[DFT-r2SCAN] Ti4Mn3Fe5 (P-3m1): conventional cell volume (12 atoms) = 160.0 Å³, volume per atom = 13.33 Å³
[DFT-HSE06] monoclinic TlGaS2 (thallium gallium disulfide) (C2/c, no. 15): cell volume = 438.7 Å³, number of atoms in the cell = 16, volume per atom = 27.42 Å³
[DFT-r2SCAN] orthorhombic Pd4Lu5La3 (Pmm2, no. 25): unit cell volume (12 atoms) = 319.7 Å³
[DFT-r2SCAN] Ca2InGaON2 (Pnma): unit-cell volume (Z = 4) = 408.8 Å³
[DFT-PBE] monoclinic Ni5Ge3 (C2/c, no. 15): unit-cell volume (Z = 4) = 405.5 Å³
[DFT-r2SCAN] monoclinic BaLiBS3 (P21/c, no. 14): volume of the unit cell (24 atoms) = 519.4 Å³, volume per atom = 21.64 Å³
[N12] tetragonal NiW4Ta5 (P4/mmm, no. 123): unit-cell volume (10 atoms) = 161.2 Å³
[r²SCAN+SOC] tetragonal ordered Ta2.5Nb0.5C2 (P4/m, no. 83): conventional cell volume (10 atoms) = 120.3 Å³
[r²SCAN+D3(BJ)] monoclinic PtPdS4 (P2/m, no. 10): unit cell volume (6 atoms) = 109.0 Å³
[DFT-HSE06] tetragonal MgCa4Ba (P4/mmm, no. 123): volume of the conventional unit cell = 261.0 Å³, number of atoms in the cell = 6
[WC] Ag4Al (Immm): unit cell volume = 163.7 Å³, number of atoms in the cell = 10, volume per atom = 16.37 Å³
[PBE+D3(BJ)] ZnSnO2 (Imma): unit cell volume (16 atoms) = 268.9 Å³